With r²SCAN with HSE06 band edges, we obtain for Pm on Ca's site in Ca2VO4Cl (space group Pbcm) (site 4c at 0.12 0.25 0) (remark: further charges may be stable; 4f levels left out) a charge-state transition level (+/0) referenced to the VBM of 3.89 eV.

With r²SCAN with HSE06 band edges, we obtain for the N_O defect in monoclinic Ba2TiO4 (site 4e at 0.28 0.01 0.57) (remark: further charges may be stable) a charge-state transition level (0/−) referenced to the VBM of 2.54 eV and a charge-state transition level (0/−) under the CBM of 3.20 eV.

With r²SCAN with HSE06 band edges, we obtain for the Mg_i defect in baddeleyite (ZrO2) (remark: further charges may be stable) a charge-state transition level (2+/+) referenced to the VBM of 4.38 eV and a charge-state transition level (2+/+) under the CBM of 0.82 eV.

Calculations on the P_Si defect in CaMgSi (space group No. 62) with HSE06 yield a charge-state transition level (+/0) referenced to the VBM of 0.28 eV and a charge-state transition level (+/0) under the CBM of 0.01 eV.

With HSE06, we obtain for the N_i defect in amorphous O66.67Hf33.33 (mean over sites) (remark: this method failed its lab check; a learned potential made the glass) a charge-state transition level (+/0) referenced to the VBM of 2.52 eV, a charge-state transition level (+/0) under the CBM of 3.10 eV, a charge-state transition level (0/−) referenced to the VBM of 2.47 eV, a charge-state transition level (0/−) under the CBM of 3.15 eV, a charge-state transition level (−/2−) referenced to the VBM of 3.48 eV and a charge-state transition level (−/2−) under the CBM of 2.14 eV.

With r²SCAN with HSE06 band edges, we obtain for the O_i defect in Ag2SeO3 (space group No. 14) (remark: further charges may be stable) a charge-state transition level (0/2−) referenced to the VBM of 2.47 eV and a charge-state transition level (0/2−) under the CBM of 0.88 eV.

With HSE06, we obtain for the Y_Cs defect in Cs3Y(PO4)2 (space group No. 4) (remark: further charges may be stable) a charge-state transition level (2+/+) referenced to the VBM of 4.92 eV, a charge-state transition level (2+/+) under the CBM of 1.34 eV, a charge-state transition level (+/0) referenced to the VBM of 5.42 eV and a charge-state transition level (+/0) under the CBM of 0.84 eV.

Calculations on the Mn_Mg defect in Mg2Al2Se5 (space group No. 164) with HSE06 yield a charge-state transition level (+/0) referenced to the VBM of 0.26 eV and a charge-state transition level (+/0) under the CBM of 1.87 eV.

With r²SCAN with HSE06 band edges, we obtain for the V_N defect in SrSi7N10 (space group No. 7) (site 2a at 0.63 0.13 0.3) (remark: further charges may be stable) a charge-state transition level (3+/+) referenced to the VBM of 1.22 eV, a charge-state transition level (3+/+) under the CBM of 4.11 eV, a charge-state transition level (+/0) referenced to the VBM of 2.97 eV, a charge-state transition level (+/0) under the CBM of 2.35 eV, a charge-state transition level (0/−) referenced to the VBM of 3.24 eV and a charge-state transition level (0/−) under the CBM of 2.08 eV.

In the lab, CdTe (F-43m) shows a defect level below the conduction band of 13.71 meV (for F, donor, Te site, tentative assignment, photoluminescence). With DD-RSH-CAM, we obtain for the F_Te defect in CdTe (space group No. 181) a charge-state transition level (+/0) referenced to the VBM of 1.13 eV and a charge-state transition level (+/0) under the CBM of 0.00 eV.

With HSE06, we obtain for Pr on Sr's site in Sr2In2O5 (space group C2/m) (remark: 4f levels left out) a charge-state transition level (+/0) referenced to the VBM of 3.01 eV and a charge-state transition level (+/0) under the CBM of 0.02 eV.

Calculations on As_Ga–B_Ga in GaAs with HSE06 yield a charge-state transition level (2+/+) referenced to the VBM of 0.39 eV, a charge-state transition level (2+/+) under the CBM of 0.96 eV, a charge-state transition level (+/0) referenced to the VBM of 0.77 eV and a charge-state transition level (+/0) under the CBM of 0.58 eV.

With HSE06, we obtain for the Ga_Ge defect in amorphous O66.67Ge33.33 (mean over sites) (remark: this method failed its lab check; a learned potential made the glass; only 3 of 6 sites gave a value; often metastable; the carrier often lies away from the defect) a charge-state transition level (−/2−) referenced to the VBM of 6.12 eV and a charge-state transition level (−/2−) under the CBM of -0.97 eV.

Calculations on the N_O defect in KNa2BO3 (space group No. 59) (site 4f at 0.54 0.25 0.66) with r²SCAN with HSE06 band edges yield a charge-state transition level (+/0) referenced to the VBM of 0.02 eV, a charge-state transition level (+/0) under the CBM of 4.66 eV, a charge-state transition level (0/−) referenced to the VBM of 3.16 eV and a charge-state transition level (0/−) under the CBM of 1.52 eV.

With HSE06, we obtain for the As_Se defect in CsTeSe3 (space group No. 14) (site 4e at 0.45 0.2 0.58) (remark: further charges may be stable) a charge-state transition level (+/0) referenced to the VBM of 0.17 eV, a charge-state transition level (+/0) under the CBM of 1.14 eV, a charge-state transition level (0/−) referenced to the VBM of 0.41 eV and a charge-state transition level (0/−) under the CBM of 0.90 eV.

With r²SCAN, we obtain for holes trapped by the film itself in amorphous O45.45Si36.36N18.18 (mean over sites) (remark: the same calculation in HSE06 failed its lab check in oxides; a learned potential made the glass; only 2 of 6 sites gave a value) a charge-state transition level (2+/+) referenced to the VBM of -2.04 eV and a charge-state transition level (2+/0) referenced to the VBM of -1.20 eV.

Calculations on the Hg_Ag defect in AgCuHgGeS4 (space group No. 82) with r²SCAN with HSE06 band edges yield a charge-state transition level (+/0) referenced to the VBM of 1.03 eV and a charge-state transition level (+/0) under the CBM of 0.01 eV.

Calculations on the Cr_Zn defect in Cu2ZnGeSe2S2 (space group No. 31) with r²SCAN with HSE06 band edges (remark: further charges may be stable) yield a charge-state transition level (+/0) referenced to the VBM of 0.60 eV, a charge-state transition level (+/0) under the CBM of 0.85 eV, a charge-state transition level (0/−) referenced to the VBM of 1.25 eV and a charge-state transition level (0/−) under the CBM of 0.21 eV.

With DD-RSH-CAM, we obtain for the H_i defect in Al5C3N (space group No. 194) a charge-state transition level (+/−) referenced to the VBM of 1.95 eV and a charge-state transition level (+/−) under the CBM of 0.62 eV.

Calculations on the Ce_Hf defect in amorphous O62.5Al25Hf12.5 (mean over sites) with r²SCAN (remark: the same calculation in HSE06 failed its lab check; a learned potential made the glass) yield a charge-state transition level (+/0) referenced to the VBM of -0.07 eV and a charge-state transition level (0/−) referenced to the VBM of 2.72 eV.

Calculations on the V_Sc defect in C-type Sc2O3 with r²SCAN (remark: the host may rearrange around v_Sc(+2); the host may rearrange around v_Sc(+1); a lower state of v_Sc(+2) may be missing) yield a charge-state transition level (2+/+) referenced to the VBM of 0.02 eV.

Calculations on the Li_Ca defect in minrecordite (CaZn(CO3)2) with r²SCAN with HSE06 band edges (remark: further charges may be stable) yield a charge-state transition level (0/−) referenced to the VBM of 1.47 eV and a charge-state transition level (0/−) under the CBM of 4.71 eV.

Calculations on the Mg_Sc defect in Y3ScO6 (space group No. 36) with r²SCAN with HSE06 band edges yield a charge-state transition level (0/−) referenced to the VBM of 0.99 eV and a charge-state transition level (0/−) under the CBM of 4.40 eV.

Calculations on Co on Sc's site in YSc3O6 (space group P21/m) (site 2e at 0.17 0.25 0.59) with r²SCAN with HSE06 band edges yield a charge-state transition level (2+/+) referenced to the VBM of 0.40 eV, a charge-state transition level (2+/+) under the CBM of 3.87 eV, a charge-state transition level (+/0) referenced to the VBM of 1.14 eV, a charge-state transition level (+/0) under the CBM of 3.13 eV, a charge-state transition level (0/−) referenced to the VBM of 2.07 eV and a charge-state transition level (0/−) under the CBM of 2.20 eV.